Calculated properties

Within MACE-MPA-0 (machine-learned potential), SrMgCuSb2 (P3m1) is found to have a volume of the conventional unit cell (Z = 1) of 141.5 Å³.

Al2MgO6Si (R3) was studied in SevenNet-l3i5 (machine-learned potential), where its unit cell volume (hexagonal axes, 30 atoms) equals 266.0 Å³.

Within r²SCAN, Nb6O11Si2 (P-3m1) is found to have a cell volume (Z = 1) of 216.8 Å³.

Mn3V4 (R-3m) was studied in PBEsol, where its volume of the conventional unit cell (hexagonal axes) equals 244.3 Å³ and its number of formula units Z equals 3.

Within MS1, AsNbSi (P4/nmm) is found to have a unit-cell volume (Z = 2) of 95.95 Å³.

Ti6Zn4AlCd (C2/m) was studied in HSE06 (remark: doubtful), where its volume of the unit cell equals 389.7 Å³ and its number of formula units Z equals 2.

BiNb2Te3 (P-3m1) was studied in vdW-DF-cx, where its volume of the conventional unit cell (12 atoms) equals 300.7 Å³.

AlInN3Sc (I4mm) was studied in PET-MAD-S 1.6+D3(BJ) (machine-learned potential), where its unit-cell volume (Z = 2) equals 128.7 Å³.

Within r²SCAN, Sc3CuGe3 (C2/m) is found to have a cell volume (Z = 4) of 500.6 Å³.

Within r²SCAN, Be2MgSe3 (Cmc2_1) is found to have a volume of the conventional unit cell of 476.9 Å³ and a number of atoms in the cell of 24.

Within WC, Co2SiZn2 (P-3m1) is found to have a unit cell volume (5 atoms) of 63.57 Å³.

CsKAu2Cl8 (C2) was studied in r²SCAN, where its unit cell volume equals 725.8 Å³, its number of formula units Z equals 2 and its volume per atom equals 30.24 Å³.

Within EAM (force field), alpha-Ti (P6_3/mmc) is found to have a cell volume of 35.73 Å³ and a number of atoms in the cell of 2.

CuMnO2 (P-1) was studied in PET-OMat-S (machine-learned potential), where its unit cell volume equals 48.47 Å³, its number of formula units Z equals 1 and its volume per atom equals 12.12 Å³.

Within PBE, B3NaO5 (P2_1/c) is found to have a cell volume (108 atoms) of 1255 Å³ and a volume per atom of 11.62 Å³.

BeCO3 (Pma2) was studied in r²SCAN, where its cell volume (20 atoms) equals 204.2 Å³.

KP2 (Cmcm) was studied in r2SCAN+rVV10, where its cell volume V (12 atoms) equals 353.5 Å³.

AlTiW2 (P4/mmm) was studied in PBEsol, where its unit cell volume (Z = 1) equals 61.71 Å³.

PtTe4Ti2 (C2/m) was studied in r2SCAN+rVV10, where its conventional cell volume equals 3678 Å³, its number of atoms in the cell equals 140 and its volume per atom equals 26.27 Å³.

Within r2SCAN+D4, Cd5HgSe2Te4 (P3m1) is found to have a volume of the unit cell of 392.2 Å³ and a number of formula units Z of 1.

Within r2SCAN+rVV10, Al2As4Sr3 (C2/c) is found to have a unit-cell volume (36 atoms) of 959.4 Å³ and a volume per atom of 26.65 Å³.

Within r²SCAN, Ca2O7RuSb (Imma) is found to have a unit cell volume of 545.6 Å³ and a number of formula units Z of 4.

V5Co (Cmmm) was studied in PBEsol, where its unit cell volume equals 147.7 Å³ and its number of formula units Z equals 2.

H8SrY2 (P4/mmm) was studied in r²SCAN, where its unit-cell volume (11 atoms) equals 162.1 Å³.